Calculated properties

- CuRuO4 in Cmmm, (111) surface: r2SCAN meta-GGA surface energy per unit area 0.86 J/m2
- MgAlNbWN4 in P3m1, (0001) surface plane: r2SCAN meta-GGA (remark: may be polar) surface energy per unit area 2.66 J/m2
- TlSr2BiO6 in C2/m, (111) surface plane: r2SCAN meta-GGA surface energy per unit area 0.92 J/m2
- Mn3Fe4V6O24 in P-1, (01-1) surface plane, O-terminated, with half a plane of Mn2O2 and VO2 beneath: r2SCAN+U surface energy per unit area 0.78 J/m2